Computed values

N1 O5 Pu3 (#15) by r²SCAN+U → plasma energy ħω_p 0.31 eV, root-mean-square Fermi velocity 1.40 ×10⁵ m/s, ρλ 776 ×10⁻¹⁶ Ω m², ω$_p$,min 0.21 eV, largest intraband plasma frequency 0.39 eV, product of resistivity and electron mean free path along the most favourable axis 554 ×10⁻¹⁶ Ω m²
Al1 Se1 (#194) by HSE06+D3 → ΔH$_f$ -0.78 eV atom⁻¹
Bi1 Sc1 Zr2 (#63) by r2SCAN → bulk modulus B$_0$ 80 GPa
Cr1 Rb4 Se4 (#137) by r²SCAN+rVV10 → hole effective mass m$_h$* in the (001) plane 2.6 m0, c-axis hole mass m$_h$,c 5.6 m0
Pt3ZnB (R-3m) by r2SCAN → bulk modulus B$_0$ 187 GPa
LaHfCu10 (Pmmm) by r2SCAN → L* value 79, CIELAB a* 2, b* 7, CIELAB chroma C* 7
Sr4AuSb2 (R-3m) by r²SCAN+rVV10 → plasma energy ħω_p 2.34 eV, root-mean-square Fermi velocity 4.22 ×10⁵ m/s, ρλ 38.9 ×10⁻¹⁶ Ω m², ω$_p$,min 2.27 eV, largest intraband plasma frequency 2.48 eV, product of resistivity and electron mean free path along the most favourable axis 36.6 ×10⁻¹⁶ Ω m²
Nb1 Zr1 (#59) by r2SCAN (remark: metallic, and in good metals electrons carry most of the heat) → bulk modulus divided by modulus of rigidity 3.70, longitudinal sound velocity v$_L$ 4.64 km/s, shear wave velocity 2.07 km/s, v$_m$ 2.33 km/s, Θ$_D$ 253 K, κ$_{min}$ 0.65 W/m-K [measured: Nb0.5Zr0.5 (alloy, bcc, Im-3m): Debye temperature 238 K (calorimetric)]
Ge2 La1 Ni1 (#63) by r2SCAN → PDOS(E$_F$) of lanthanum 5d orbitals per eV per atom of La 0.48, PDOS(E$_F$) of lanthanum 4f orbitals per eV per atom of La 0.088, PDOS(E$_F$) of nickel 3d orbitals per eV per atom of Ni 0.55, PDOS(E$_F$) of germanium 4s orbitals per eV per atom of Ge 0.042, PDOS(E$_F$) of germanium 4p orbitals per eV per atom of Ge 0.26
Cu2 Mg1 Se4 Sn1 (#111) by r2SCAN → elastic stiffness C11 77.8 GPa, elastic stiffness C12 51.2 GPa, elastic stiffness C13 49.7 GPa, elastic stiffness C33 77.6 GPa, elastic stiffness C44 30.7 GPa, elastic stiffness C66 33.1 GPa
SmBCO (Ba2SmCu3O7), (010) face, Cu3O4-terminated, with Ba2SmO3 beneath by r2SCAN → work function 6.18 eV
Al (001) deposited on CoSi$_2$ (110) by r²SCAN+rVV10 (remark: this method failed its lab check) → ideal work of separation (W$_{sep}$) 2.85 J/m2, adhesion work (no more than twice the surface energy of the metal) 2.39 J/m2, wetting angle θ 0 deg